SrLa$_3$Rh [P6$_3$/mmc, #194]; DFT (r2SCAN); mean Bader basin volume V$_{Bader}$ of Sr 29.6 Å³; mean Bader basin volume V$_{Bader}$ of La 43.0 Å³; mean Bader basin volume V$_{Bader}$ of Rh 32.0 Å³
Hf$_2$Pt$_3$ [I4/mmm, #139]; DFT (r2SCAN); λ$_{dip}$ (reflectance) 640 nm; reflectivity at the bottom of the spectral dip 31 %
BaFe2(PO4)2 [P3121]; r2SCAN+U; per-atom electron population of the occupied Ba(5p) states 6.0; occupied Ba 5p band center relative to the valence band maximum -11.96 eV; per-atom electron population of the occupied Fe(3d) states 6.2; occupied Fe 3d band center relative to the valence band maximum -3.23 eV; per-atom electron population of the occupied P(3p) states 1.0; occupied P 3p band center relative to the valence band maximum -6.56 eV
Zn$_4$Se$_3$S [P$\bar{4}$3m, #215], Se$_{\mathrm{i}}$, growth conditions most conducive to defect formation; r2SCAN with HSE06 band edges; formation energy at the VBM for charge state +2 1.79 eV; formation energy at the VBM for charge state +1 1.85 eV; formation energy at the VBM for charge state 0 2.43 eV; formation energy at the VBM for charge state -1 5.37 eV
B1 gallium mononitride, Br$_{\mathrm{N}}$, 1-in-27 replacement; DFT-PBEsol; substitution energy E$_{sub}$ 4.1 eV
Pt$_4$CuAl$_3$ [P2/m, #10]; EAM (force field) (remark: doubtful: it relaxed to a cell whose proportions differ from the given one's by over 8%); average volume per atom 15 Å³/atom
Ti$_3$O [Cmmm, #65]; DFT (r2SCAN); interband imaginary permittivity ε″ at 3 eV 16; interband imaginary permittivity ε″ at 5 eV 8.1
AgZnTe2 [I-42d], (110) surface, 6.6 Å film; DFT (r2SCAN); mean nearest-neighbour (NN) spacing 2.621 angstrom; extent of the slab's atomic coordinates along the surface normal 5.198 angstrom; minimum nearest-neighbour distance 2.581 angstrom
In0.0625Al0.625Ga0.3125N/GaN on GaN(0001); HSE06+SOC (remark: this method failed a lab check: barrier for holes); valence band lineup (In$_{0.0625}$Al$_{0.625}$Ga$_{0.3125}$N measured from GaN) -0.430 eV
RhSeF [P3m1, #156]; r2SCAN+rVV10; mean Bader basin volume V$_{Bader}$ of Rh 15.2 Å³; mean Bader basin volume V$_{Bader}$ of Se 20.7 Å³; mean Bader basin volume V$_{Bader}$ of F 12.4 Å³
Ba2Sr2P2O [I4/mmm]; HSE06+SOC; S (undoped, 600 K) -267 uV/K; S (undoped, 900 K) -275 uV/K
AgScW$_2$O$_8$ [P1, #1]; DFT (r2SCAN); valence-band separation E$_{v1}$ − E$_{v2}$ 0.76 eV
Sc5Re24 [I-43m]; DFT (r2SCAN); Re ε$_r$ at 633 nm wavelength 12; imaginary part of the dielectric constant at a wavelength of 633 nm 35
W$_2$AuPd$_3$ [Pmm2, #25]; DFT (r2SCAN) (remark: without LO-TO splitting); highest optical phonon frequency at Γ 214 cm-1
Fe$_2$TiO$_5$ (iron(III) titanate) [Cmc2$_1$, #36]; r2SCAN+U; mean Bader basin volume V$_{Bader}$ of Fe 8.0 Å³; mean Bader basin volume V$_{Bader}$ of Ti 7.0 Å³; mean Bader basin volume V$_{Bader}$ of O 13.7 Å³
La$_3$PtO$_7$ [Cmcm, #63]; DFT (r2SCAN); mean Bader basin volume V$_{Bader}$ of La 18.1 Å³; mean Bader basin volume V$_{Bader}$ of Pt 12.1 Å³; mean Bader basin volume V$_{Bader}$ of O 13.4 Å³
Rb$_2$LaCeTe$_4$ [P2/m, #10]; r2SCAN+rVV10; mean Bader basin volume V$_{Bader}$ of Rb 30.2 Å³; mean Bader basin volume V$_{Bader}$ of La 23.9 Å³; mean Bader basin volume V$_{Bader}$ of Ce 23.3 Å³; mean Bader basin volume V$_{Bader}$ of Te 53.3 Å³
C$_{26}$H$_{40}$O$_2$ [P$\bar{1}$, #2]; r2SCAN+rVV10; mean Bader basin volume V$_{Bader}$ of C 8.9 Å³; mean Bader basin volume V$_{Bader}$ of H 6.7 Å³; mean Bader basin volume V$_{Bader}$ of O 13.8 Å³
orthorhombic palladium disulfide [Pbca, #61]; r2SCAN+rVV10; inverse volume compressibility 34.7 GPa
LaAuInGa$_2$ [Imm2, #44]; DFT (r2SCAN); Re ε$_r$ at 633 nm wavelength -2.1; imaginary part of the dielectric constant at a wavelength of 633 nm 26
half-Heusler ZrIrSb; PET-OMAD-S (machine-learned potential); B$_0$ 172 GPa
Na$_3$RuH$_7$ [P4$_2$/mnm, #136]; DFT (r2SCAN); clamped-ion dielectric permittivity ε(∞) 3.20; phonon contribution to the static permittivity 5.88; refractive index n 1.79; birefringence 0.020; reflectance in the transparent region below the gap 0.080; electronic polarizability α$_e$ 11.9 Å³ per formula unit
orthorhombic lithium gallium diselenide, 300 K; DFT (r2SCAN); median mean free path Λ of thermal energy carriers 130 nm; median group velocity v$_g$ of the heat carriers 1.9 km s⁻¹; thermal-conductivity-weighted median phonon lifetime 66 ps
InGa$_2$N$_3$ [P3m1, #156], keeping the InAl$_2$N$_3$ lattice; DFT-PBEsol; min. optical phonon freq. at Γ (imag. as negative) 50.91 cm-1
Gd3Pt4 [R-3]; DFT (r2SCAN); per-atom electron population of the occupied Gd(5d) states 2.0; occupied Gd 5d band centre relative to E$_F$ -3.19 eV; per-atom electron population of the occupied Gd(4f) states 7.1; occupied Gd 4f band centre relative to E$_F$ -5.17 eV; per-atom electron population of the occupied Pt(5d) states 9.0; occupied Pt 5d band centre relative to E$_F$ -3.23 eV
MgZn$_5$S$_4$Te$_2$ [R3, #146]; SevenNet-l3i5 (machine-learned potential); average volume per atom 24 Å³/atom
Ti$_4$C$_2$SbP [P$\bar{6}$m2, #187], neutral Sb$_{\mathrm{P}}$, cell size N$_{atoms}$ = 32; r2SCAN+SOC; DOS near E$_F$ (about ±0.4 eV) 0.496 states/eV per atom
AcCrMoO$_6$ [P312, #149]; r2SCAN+U; molybdenum electric field gradient (V$_{zz}$) 2.04 ×10²¹ V/m²; Mo-site field-gradient asymmetry parameter 0.00; abs(C$_Q$) for Mo 1.08 MHz; highest Mo NQR frequency 0.325 MHz; oxygen electric field gradient (V$_{zz}$) -1.56 ×10²¹ V/m²; O-site field-gradient asymmetry parameter 0.71
BaSrYBiO6 [P222]; DFT (r2SCAN); yttrium electric field gradient (V$_{zz}$) 0.50 ×10²¹ V/m²; Y-site field-gradient asymmetry parameter 0.90; bismuth electric field gradient (V$_{zz}$) 0.65 ×10²¹ V/m²; Bi-site field-gradient asymmetry parameter 0.63; abs(C$_Q$) for Bi 6.60 MHz; highest Bi NQR frequency 1.06 MHz
BaTaS3 [P63/mmc], holes; r2SCAN+SOC (remark: The undoped crystal's own electrons and holes change the coefficient by 10 μV/K or more up to 10²¹ per cm³ at 300 K, up to 10²¹ at 600 K and up to 10²¹ at 900 K, and the second set's often at heavier doping and lower temperature too. Those values, of which some even have their sign reversed, hang on the overlap, and on giving electrons and holes the same relaxation time. r2SCAN can close a real gap); Seebeck coefficient (1e+18 cm⁻³ doping, 600 K) 3 uV/K; Seebeck coefficient (1e+19 cm⁻³ doping, 600 K) 3 uV/K; Seebeck coefficient (1e+20 cm⁻³ doping, 600 K) 2 uV/K; Seebeck coefficient (1e+21 cm⁻³ doping, 600 K) -5 uV/K
TaNbSe3 [P21/m]; DFT (r2SCAN); G 45.3 GPa; Young's modulus 111 GPa; Poisson's ratio 0.23; crystal density 8.24 g cm⁻³; inverse volume compressibility 63.0 GPa; universal anisotropy index A^U 0.93
Tl$_4$H$_4$Te$_2$O$_{10}$·10H$_2$O [P$\bar{1}$, #2]; r2SCAN+rVV10; mean Bader basin volume V$_{Bader}$ of Tl 29.8 Å³; mean Bader basin volume V$_{Bader}$ of H 1.7 Å³; mean Bader basin volume V$_{Bader}$ of Te 8.7 Å³; mean Bader basin volume V$_{Bader}$ of O 16.4 Å³